With r2SCAN+rVV10, we obtain for Rb3LuCl6 in R-3 a formation energy relative to the convex hull of 35 meV per atom, an E_coh of 3.96 eV per atom and a ρ of 3.21 g/cc. With r2SCAN meta-GGA, we obtain for Ru2Si in C2/m (remark: metallic, and in good metals electrons carry most of the heat) a B/G ratio of 1.94, a longitudinal sound velocity of 6.99 km/s, a transverse elastic wave velocity v_t of 3.86 km/s, a Debye sound velocity v_D of 4.30 km/s, a Debye temperature of 546 K and a κ_ph,min of 1.5 W/mK. With r2SCAN meta-GGA, we obtain for CuInSeS in I212121 (300 K) an ω at 50% κ_ph accumulation of 30 cm⁻¹ and an ω at 90% κ_ph accumulation of 57 cm⁻¹. With r2SCAN meta-GGA, we obtain for TiMnAs in Pnma a site-projected magnetic moment of Ti of -0.62 μB and a site-projected magnetic moment of Mn of 2.83 μB. With r2SCAN meta-GGA, we obtain for dolomite-type MgSn(BO3)2 a bulk modulus B of 154 GPa. With r2SCAN meta-GGA, we obtain for LaPdCuZn in R3m a shear modulus G of 28.0 GPa, an elastic modulus (E) of 75.2 GPa, a Poisson ratio of 0.34, a ρ of 7.75 g/cc, a bulk modulus B of 79.6 GPa and a universal anisotropy index A^U of 0.36. Calculations on Ca2RhAu3Ge4 in P-4m2 with r2SCAN meta-GGA yield a plasma energy ħω_p of 4.86 eV, an rms electron group velocity at E_F of 5.92 ×10⁵ m/s, a product of electrical resistivity ρ and carrier mean free path λ of 13.1 ×10⁻¹⁶ Ω m², a lowest free-carrier plasma energy of 3.70 eV, an ω_p,max of 5.34 eV and a resistivity × MFP along the best axis of 10.6 ×10⁻¹⁶ Ω m². Calculations on Cs2ZnSnCl6 in Fm-3m with PET-MAD-S 1.6 (machine-learned potential) yield a bulk modulus B of 32 GPa. Calculations on BaCuScTe3 in P21/m with r2SCAN+rVV10 yield a 44 component of the elastic stiffness tensor in Voigt notation of 23.4 GPa, a 55 component of the elastic stiffness tensor in Voigt notation of 18.6 GPa, a 66 component of the elastic stiffness tensor in Voigt notation of 36.7 GPa, a 15 component of the elastic stiffness tensor in Voigt notation of -3.6 GPa, a 25 component of the elastic stiffness tensor in Voigt notation of -2.0 GPa and a 35 component of the elastic stiffness tensor in Voigt notation of 3.4 GPa. With r2SCAN meta-GGA, we obtain for Ba2As2O5 in P21/c a phonon free energy at 50 K of 50 meV per atom, a phonon free energy at 100 K of 47 meV per atom, a phonon free energy at 200 K of 31 meV per atom, a phonon free energy at 298 K of 6 meV per atom, a phonon free energy at 600 K of -110 meV per atom and a phonon free energy at 1000 K of -319 meV per atom. With r2SCAN meta-GGA, we obtain for the (110) surface of LaFe2Al8 in Pbam (ending in half a plane of Al over Al) an isotropic surface stress f (tensile positive) of 1.4 N/m. Calculations on C40H20F8N4O8 in P-1 with r2SCAN+rVV10 yield an E_f of -0.4 eV per atom.